Crystal  Symmetry  Theory  Result
GeSb2SeTe3  R3m  rev-vdW-DF2  volume of the unit cell (hexagonal axes, 21 atoms) 626.1 Å³
TaSnCuS5  P21/m  r²SCAN  unit cell volume 353.8 Å³; number of formula units Z 2